Q: What does r2SCAN give for θ-CuGa2?
A: The ρ is 7.40 g/cm³, the decomposition energy (negative if stable) is 20 meV atom⁻¹, the cohesive energy per atom is 3.27 eV/atom and the N(EF) is 0.24 per eV per atom.

Task: estimate the r2SCAN result for orthorhombic NaHoTi2O6 (Pbcm, no. 57).
Answer: ρ 5.72 g/cm³ and decomposition energy (negative if stable) -25 meV atom⁻¹

Task: estimate the r2SCAN result for cubic LuNi4Sn (F-43m, no. 216).
Answer: ρ 10.56 g/cm³, decomposition energy (negative if stable) 8 meV atom⁻¹, cohesive energy per atom 4.73 eV/atom and N(EF) 0.69 per eV per atom

Task: estimate the r2SCAN+rVV10 result for trigonal Mn2Ga2Se5 (P-3m1, no. 164).
Answer: ρ 5.20 g/cm³, decomposition energy (negative if stable) 19 meV atom⁻¹ and cohesive energy per atom 3.73 eV/atom

Task: estimate the r2SCAN result for Na2Tl (Cmcm).
Answer: ρ 4.97 g/cm³, decomposition energy (negative if stable) 10 meV atom⁻¹, cohesive energy per atom 1.54 eV/atom and N(EF) 0.38 per eV per atom

Task: estimate the r2SCAN+rVV10 result for tetragonal Fr3AlCl6 (P4_2/m, no. 84).
Answer: ρ 4.79 g/cm³ and decomposition energy (negative if stable) 11 meV atom⁻¹

Task: estimate the r2SCAN result for AcBeSi (P63/mmc).
Answer: ρ 6.52 g/cm³, decomposition energy (negative if stable) -51 meV atom⁻¹, cohesive energy per atom 4.49 eV/atom and N(EF) 0.41 per eV per atom

Q: What does r2SCAN give for tetragonal ordered Ba0.5Sr0.5Be2N2 (I422, no. 97)?
A: The ρ is 4.14 g/cm³, the decomposition energy (negative if stable) is 18 meV atom⁻¹ and the cohesive energy per atom is 4.99 eV/atom.

Q: What does r2SCAN+rVV10 give for orthorhombic Hg2Zn2(SO4)3 (Cmcm, no. 63)?
A: The ρ is 5.45 g/cm³, the decomposition energy (negative if stable) is 13 meV atom⁻¹ and the cohesive energy per atom is 3.95 eV/atom.

When Fe2SiO4 (Fd-3m) is measured, the density is 4.85 g/cm³ (spinel).
Task: estimate the r2SCAN+U result for γ-Fe2SiO4 (Fd-3m).
Answer: ρ 4.81 g/cm³ and decomposition energy (negative if stable) 16 meV atom⁻¹

Task: estimate the r2SCAN+rVV10 result for ThSeS (P21/m).
Answer: ρ 8.03 g/cm³, decomposition energy (negative if stable) 14 meV atom⁻¹ and cohesive energy per atom 6.28 eV/atom

Q: What does r2SCAN give for hexagonal LaYB4 (P6/mmm, no. 191)?
A: The ρ is 5.76 g/cm³, the decomposition energy (negative if stable) is 140 meV atom⁻¹, the cohesive energy per atom is 5.91 eV/atom and the N(EF) is 0.48 per eV per atom.

Task: estimate the r2SCAN result for triclinic Ce3Y4O12 (P1, no. 1).
Answer: ρ 5.86 g/cm³, decomposition energy (negative if stable) 22 meV atom⁻¹ and cohesive energy per atom 7.07 eV/atom

Experimentally, CuGaSe2 (I-42d) has a density of 5.56 g/cm³ (chalcopyrite) and a cohesive energy of 3.456 eV per atom (mass spectrometry).
Task: estimate the r2SCAN result for chalcopyrite CuGaSe2 (I-42d).
Answer: ρ 5.55 g/cm³, decomposition energy (negative if stable) -42 meV atom⁻¹ and cohesive energy per atom 3.52 eV/atom

Task: estimate the r2SCAN+U result for SrMn3O4 (Pmn21).
Answer: ρ 4.41 g/cm³ and decomposition energy (negative if stable) 35 meV atom⁻¹

Q: What does r2SCAN give for MoMnSn4 (I422)?
A: The ρ is 8.31 g/cm³, the decomposition energy (negative if stable) is 57 meV atom⁻¹, the cohesive energy per atom is 3.61 eV/atom and the N(EF) is 0.53 per eV per atom.

Task: estimate the r2SCAN result for cubic MgCo7 (Im-3m, no. 229).
Answer: ρ 7.88 g/cm³, cohesive energy per atom 4.29 eV/atom and N(EF) 0.67 per eV per atom

Task: estimate the r2SCAN result for PbMgF6 (R-3).
Answer: ρ 5.22 g/cm³, decomposition energy (negative if stable) -46 meV atom⁻¹ and cohesive energy per atom 3.98 eV/atom

Q: What does r2SCAN+U give for rhombohedral BaNi2(AsO4)2 (R-3, no. 148)?
A: The ρ is 5.26 g/cm³.

Q: What does r2SCAN+rVV10 give for orthorhombic RbHCl2 (Pnnm, no. 58)?
A: The ρ is 2.11 g/cm³ and the cohesive energy per atom is 2.91 eV/atom.

Q: What does r2SCAN+U give for tetragonal MnCrSbO6 (P-42_1m, no. 113)?
A: The ρ is 5.80 g/cm³, the decomposition energy (negative if stable) is 16 meV atom⁻¹ and the N(EF) is 0.21 per eV per atom.

Task: estimate the PBE result for monoclinic Li4NiWO6 (C2, no. 5).
Answer: ρ 5.61 g/cm³, decomposition energy (negative if stable) 55 meV atom⁻¹ and cohesive energy per atom 5.13 eV/atom

Task: estimate the r2SCAN+rVV10 result for orthorhombic NiNbTe2 (Pmna, no. 53).
Answer: ρ 7.42 g/cm³, decomposition energy (negative if stable) -35 meV atom⁻¹, cohesive energy per atom 4.67 eV/atom and N(EF) 0.49 per eV per atom

Q: What does r2SCAN+rVV10 give for RbNaF2 (P4/nmm)?
A: The ρ is 3.48 g/cm³, the decomposition energy (negative if stable) is 49 meV atom⁻¹ and the cohesive energy per atom is 3.83 eV/atom.

Q: What does r2SCAN give for orthorhombic SrLaTiO4 (Cmcm, no. 63)?
A: The ρ is 5.82 g/cm³, the cohesive energy per atom is 6.48 eV/atom and the N(EF) is 0.265 per eV per atom.

Q: What does PBE0 give for hexagonal BaNdO(BO3) (P-62m, no. 189)?
A: The ρ is 5.55 g/cm³.

Q: What does r2SCAN give for SrCeN2 (P4/nmm)?
A: The ρ is 6.13 g/cm³, the decomposition energy (negative if stable) is 48 meV atom⁻¹ and the cohesive energy per atom is 5.19 eV/atom.

Experiment gives AgInSe2 (I-42d) a density of 5.82 g/cm³ (chalcopyrite, 298 K) and a = 6.095, c = 11.69 Å (chalcopyrite, 298 K).
Task: estimate the PBEsol result for chalcopyrite AgInSe2 (I-42d).
Answer: ρ 5.785 g/cm³, mean nearest-neighbour (NN) spacing 2.608 angstrom, length of lattice vector a 6.065 angstrom, lattice parameter c 11.88 angstrom and Se-site bond length averaged over the 4 nearest neighbours 2.608 angstrom

Task: estimate the r2SCAN result for orthorhombic Ba4AgPbP (I2_12_12_1, no. 24).
Answer: ρ 5.44 g/cm³, decomposition energy (negative if stable) 96 meV atom⁻¹ and cohesive energy per atom 3.19 eV/atom

Task: estimate the PBE result for orthorhombic Ba2PN3 (Cmcm, no. 63).
Answer: ρ 5.49 g/cm³, decomposition energy (negative if stable) 51 meV atom⁻¹ and cohesive energy per atom 4.65 eV/atom

Task: estimate the PBE result for MgIn3AsTe4 (Cm).
Answer: ρ 4.96 g/cm³, decomposition energy (negative if stable) 40 meV atom⁻¹, cohesive energy per atom 2.74 eV/atom and N(EF) 0.01 per eV per atom

Task: estimate the r2SCAN result for hexagonal ordered Hf0.5Zr0.5AuGa (P-6m2, no. 187).
Answer: ρ 12.12 g/cm³, decomposition energy (negative if stable) -14 meV atom⁻¹, cohesive energy per atom 4.74 eV/atom and N(EF) 0.29 per eV per atom